1. BaEuZr2O6 (space group P4/mmm): PET-OMat-S (machine-learned potential) conventional cell volume 148.2 Å³, number of atoms in the cell 10, volume per atom 14.82 Å³
2. RbCuO (space group I4/mmm): DFT (r2SCAN) conventional cell volume (24 atoms) 522.8 Å³, volume per atom 21.78 Å³
3. Ra2NdBiO6 (space group C2/m): r²SCAN+rVV10 conventional cell volume (Z = 2) 342.0 Å³
4. perovskite KCoF3 (space group Pm-3m): MACE-MPA-0 (machine-learned potential) conventional cell volume 71.40 Å³, number of atoms in the cell 5, volume per atom 14.28 Å³
5. Pb2ZrTiO6 (space group Pmm2): RPBE (remark: doubtful: it relaxed to a cell whose proportions differ from the given one's by over 8%) conventional cell volume 153.1 Å³, number of atoms in the cell 10, volume per atom 15.31 Å³
6. HfZr2GeO8 (space group Cmm2): DFT (r2SCAN) conventional cell volume 284.8 Å³, number of formula units Z 2, volume per atom 11.87 Å³
7. CH4N2Se (space group P-421m): rVV10 conventional cell volume (16 atoms) 215.6 Å³
8. ZrPd14Ag (space group P4/mmm): DFT (r2SCAN) conventional cell volume (16 atoms) 245.4 Å³, volume per atom 15.34 Å³
9. MgVFe4Si2 (space group P4/mmm): DFT (r2SCAN) conventional cell volume (8 atoms) 88.00 Å³
10. ZrTiMoN3 (space group Pm): MACE-MPA-0 (machine-learned potential) conventional cell volume 129.5 Å³, number of atoms in the cell 12, volume per atom 10.80 Å³
11. InSn3Sb (space group Imm2): r²SCAN+rVV10 conventional cell volume (20 atoms) 697.2 Å³
12. SbOBr (space group P4/nmm): vdW-DF3-opt2 conventional cell volume 119.7 Å³, number of formula units Z 2, volume per atom 19.95 Å³
13. Mo2C (space group I4/mcm): SevenNet-l3i5 (machine-learned potential) conventional cell volume (12 atoms) 142.0 Å³
14. Hf2Sn (space group Cmmm): HISS+SOC conventional cell volume 257.9 Å³, number of formula units Z 4, volume per atom 21.49 Å³
15. Mg3Cd2O5 (space group P4/nmm): DFT (r2SCAN) conventional cell volume 883.2 Å³, number of formula units Z 8
16. LaNiGe (space group P4/nmm): DFT (PBEsol) conventional cell volume (6 atoms) 120.8 Å³
17. Mg2CdZnS4 (space group Pmn21): r²SCAN+rVV10 conventional cell volume 355.5 Å³, number of formula units Z 2
18. Rb2Np3O8(TeO3)2 (space group P-1): r²SCAN+U conventional cell volume (21 atoms) 375.9 Å³
19. TlCePa2O8 (space group I-4m2): DFT (r2SCAN) conventional cell volume (Z = 2) 323.8 Å³
20. VTa2N3 (space group P-6m2): DFT (PBE) conventional cell volume 61.76 Å³, number of atoms in the cell 6
21. CaLaIn2 (space group I4/mmm): DFT (PBEsol) conventional cell volume (Z = 4) 455.0 Å³
22. Ca4Pt2Pd (space group R-3m): hybrid DFT (HSE06) conventional cell volume (hexagonal axes) 513.6 Å³, number of atoms in the cell 21
23. La2AsTe (space group P4/mmm): MS0 conventional cell volume (4 atoms) 126.0 Å³
24. cubic HgF2: DFT (PBEsol) conventional cell volume 170.7 Å³, number of atoms in the cell 12